ScCsH2As2O8 (space group P-1, #2) was studied in hybrid DFT (HSE06), where its calculated minimum direct energy gap equals 6.13 eV and its calculated E_gap with SO coupling equals 6.10 eV.
NpAg3F8 (space group I4/mmm, #139) was studied in hybrid DFT (HSE06), where its calculated minimum direct energy gap equals 0.94 eV.
Within hybrid DFT (HSE06), Cr2BiGdO8 (space group Imm2, #44) is found to have a calculated minimum direct energy gap of 1.92 eV and a calculated E_gap with SO coupling of 1.88 eV.
Ga2BaAs2 (space group P21/c, #14) was studied in r2SCAN+rVV10, where its calculated minimum direct energy gap equals 1.58 eV.